Simulation summary

yttrium trialuminide (space group R-3m, No. 166) by DFT-LDA → unit cell volume (hexagonal axes) 219.2 Å³, number of atoms in the cell 12, volume per atom 18.27 Å³